First-principles data

r2SCAN+U run on Ca2CoSbO6 (space group P21/m) finished: elastic tensor component C46 = 0.6 GPa
DFT (r2SCAN) run on ScTi2N (space group Cmmm) finished: E_form = -1.03 eV per atom
DFT (r2SCAN) run on Ca3Sc2Si3O12 (space group Ia-3d), neutral O vacancy, O-rich finished: formation energy of the unrelaxed defect = 6.71 eV, variation of the total magnetic moment = 0.0 μ_B
r2SCAN+rVV10 run on CuSe2O5 (space group C2/c) finished: copper phonon band centre = 198 cm⁻¹, selenium phonon band centre = 253 cm⁻¹, oxygen phonon band centre = 432 cm⁻¹
DFT (r2SCAN) run on CoNiGe2 (space group Pmc21) finished: elastic tensor component C11 = 195 GPa, elastic tensor component C12 = 106 GPa, elastic tensor component C13 = 135 GPa, elastic tensor component C22 = 219 GPa, elastic tensor component C23 = 105 GPa, elastic tensor component C33 = 243 GPa
DFT (r2SCAN) run on Y4GeCSb (space group Cmcm) finished: unscreened free-carrier plasma energy ħω_p = 2.39 eV, lowest principal unscreened plasma frequency = 2.33 eV, energy of the lowest-lying plasmon = 14.48 eV, solar-weighted absorptance of an optically thick sample = 58 %, T_lum (film thickness 10 nm) = 34 %, energy width ΔE of the hyperbolic window = 0.00 eV
hybrid DFT (HSE06) run on LiSrAs (space group P63/mmc) finished: E_form = -1.16 eV per atom
r2SCAN+D4 run on NaICl2 (space group C2/c) finished: E_form = -1.24 eV per atom